Task: estimate the BEEF-vdW result for Pt2Co3 [P-3m1, #164].
Answer: average DOS within approximately ±0.2 eV of the Fermi level 0.934 states/eV per atom, spin polarisation near the Fermi level -41.34 % and largest local spin magnetic moment μ_spin 1.832 Bohr magnetons

Q: What does r2SCAN give for ScLu2LaBa3O9 [R3, #146]?
A: The bulk modulus K is 111 GPa.

Task: estimate the HSE06 result for HgCsF5 [Imma, #74].
Answer: calculated Eg 0.8 eV

Q: What does HSE06 give for C4H3BrO4 [P-1, #2]?
A: The calculated Eg is 3.9 eV.

Q: What does optPBE-vdW give for a slab cut parallel to the (001) plane of Ag2Au5Pd2 (about 8 Å thick (on the ordered crystal's own axes), with Hg for the outermost Au)?
A: The average DOS within approximately ±0.2 eV of the Fermi level is 0.302 states/eV per atom.

Q: What does r2SCAN+U give for BaMnS2O8 [R-3, #148]?
A: The effective DOS Nv (T = 300 K) is 3.7e+20 cm^-3, the E(VB) − E(VB−1) in the spin channel of the valence-band maximum is 0.10 eV and the separation of the valence-band edges of the two spin channels is 1.29 eV.

Task: estimate the r2SCAN+U result for MoAl2La3O9 [P-3m1, #164].
Answer: calculated Eg^dir 2.09 eV

Q: What does HSE06 give for RhNiMnTa [I-4m2, #119] (on the lattice of TaMnIrRh) (remark: doubtful: it relaxed to a cell whose proportions differ from the given one's by over 8%)?
A: The total magnetic moment per atom is 0.1 μB per atom.